Calculated properties

Cs2Te5 [Cmcm], at 300 kelvin by r2SCAN+rVV10 → frequency at which the normalised accumulated lattice thermal conductivity for 100 nm crystallites reaches 50% 27 cm^-1, frequency at which the normalised accumulated lattice thermal conductivity for 100 nm crystallites reaches 90% 69 cm^-1
inverse spinel MgGa2O4 [Imma], at 300 kelvin by DFT-r2SCAN → frequency at which the normalised accumulated lattice thermal conductivity for 100 nm crystallites reaches 50% 117 cm^-1, frequency at which the normalised accumulated lattice thermal conductivity for 100 nm crystallites reaches 90% 304 cm^-1